DFT results

At the r2SCAN meta-GGA level, Sr4N2BrCl [P2/m] shows a number of electrons in occupied 2p states per N atom of 4.9, a nitrogen 2p band centre (filled states only, valence band top at zero) of -0.33 eV, a number of electrons in occupied 4p states per Br atom of 5.7, a bromine 4p band centre (filled states only, valence band top at zero) of -4.37 eV, a number of electrons in occupied 3p states per Cl atom of 5.8 and a chlorine 3p band centre (filled states only, valence band top at zero) of -4.66 eV.
According to r2SCAN meta-GGA, LiGdP4O12 [C2/c] (remark: without LO-TO splitting) has a highest-frequency Γ mode without LO–TO splitting of 1319 cm-1.
According to r²SCAN+SOC, In4AtBr3 [Cmmm, orthorhombic] has a valence-band spin splitting Δ_v of 0.00 meV, a valence-band spin-splitting constant of 0.00 eV Å, a spin-orbit-induced spin splitting in the conduction band of 0.00 meV and a coefficient α of the linear-in-k spin splitting in the conduction band of 0.00 eV Å.
According to r²SCAN+rVV10, Ba9La2S12 [C2/m, monoclinic] has a second-order elastic constant C44 of 32.8 GPa, a second-order elastic constant C55 of 32.8 GPa, a second-order elastic constant C66 of 23.9 GPa, a second-order elastic constant C15 of 10.1 GPa, a second-order elastic constant C25 of -10.0 GPa and a second-order elastic constant C35 of 0.0 GPa.
According to r²SCAN+rVV10 with HSE06 band edges, R-3m PdCoO2(01-12) on top of P21/c HfO2(11-1) (remark: this method failed a lab check: a barrier's change between two metals on one substrate) has an E_c − E_F at the interface of 2.74 eV and an E_F − E_v at the interface of 2.92 eV.
At the r2SCAN meta-GGA level, V3NiIr2Ga2Al [Amm2, orthorhombic] shows a number of electrons in occupied 3d states per V atom of 3.9, an occupied V 3d band centre relative to E_F of -2.07 eV, a number of electrons in occupied 3d states per Ni atom of 8.9, an occupied Ni 3d band centre relative to E_F of -2.57 eV, a number of electrons in occupied 5d states per Ir atom of 7.9 and an occupied Ir 5d band centre relative to E_F of -3.64 eV.
At the r²SCAN+rVV10 level, SrSnSe3 [Pnma, orthorhombic] shows a root-mean-square displacement of Sr along one axis at 0 K of 0.046 Å, a root-mean-square displacement of Sn along one axis at 0 K of 0.039 Å and a root-mean-square displacement of Se along one axis at 0 K of 0.043 Å.
At the r²SCAN+U shifted to the HSE06 gap level, CoTiF6 [R-3, rhombohedral] shows a direct absorption onset at α = 1 μm⁻¹ of 3.96 eV, a calculated absorption onset relative to the band gap of 0.02 eV, a direct absorption onset at α = 10 μm⁻¹ of 4.02 eV, an α at 589 nm (direct transitions only) of 0.00 per μm and an ideal solar cell efficiency η (thickness L = 0.5 μm, direct absorption) of 0.0 %.